DFT results

When Na2MgPt2O6 (space group No. 12) is calculated with r2SCAN shifted to the HSE06 gap, the absorption threshold for vertical transitions at α = 1 μm⁻¹ is 4.00 eV, the computed absorption onset energy minus bandgap is 0.30 eV, the absorption threshold for vertical transitions at α = 10 μm⁻¹ is 4.26 eV, the coefficient of direct absorption for 589 nm light is 0.00 per μm and the ideal solar cell efficiency for a 0.5 μm thick absorber with direct absorption only is 0.0 %.
When MgFeB14 (space group No. 74) is calculated with r2SCAN, the E_hull is 40 meV atom⁻¹, the cohesive energy (E_coh) is 5.89 eV per atom and the density is 3.11 g/cc.
When Pd5Sn (space group No. 59) (at the lattice parameters of Pd5Al) is calculated with HSE06, the electronic DOS in a window of about ±0.4 eV centered on the Fermi energy is 0.410 states/eV per atom.
When NaRhF4 (space group No. 14) is calculated with r2SCAN shifted to the HSE06 gap, the n(589 nm) at 3° from the a axis is 1.71, the refractive index n along [010] at λ = 589 nm is 1.73 and the refractive index n for 589 nm light polarised almost normal to the a–b plane is 1.82.
When Pb2As3O6Br (space group No. 11) is calculated with r2SCAN, the Fröhlich polaron constant α of conduction electrons is 4.41, the electron polaron binding energy is 131 meV, the e⁻ polaron eff. mass is 2.6 mₑ and the mean longitudinal optical phonon energy is 28 meV.
When HfCo3P2 (space group C2/m) is calculated with r2SCAN, the computed energy gap is 0.0 eV.
We ran r2SCAN+rVV10 on amorphous HfO2-Ta2O5-Nb2O5 (molar ratio 75.8:20.5:3.7) (remark: a learned potential made the glass) and found that its density is 8.581 g/cc, its elastic modulus is 128.872 GPa, its average coordination number of the cations is 6.237, its average nearest-neighbor bond length is 2.061 Å and its energy of formation is -3.417 eV per atom.
When Zr2AuZn (space group Amm2) is calculated with r2SCAN, the real relative permittivity (n² − k²) at 633 nm is -2.7 and the absorptive part ε2 of the complex permittivity for 633 nm light is 15.